Calculated properties

NbVC [P3m1] by SCAN => volume per atom 12.4 A^3/atom